Calculated properties

r2SCAN meta-GGA predicts that Hf2AsP (P63/mmc) has a highest phonon energy of 50 meV. r2SCAN+rVV10 gives a GdAlO3(110)/Bi2TeO6(110) junction a work of separation of 2.38 J/m², a shortest distance across of 1.89 Å and an interface dipole of -0.293 eV.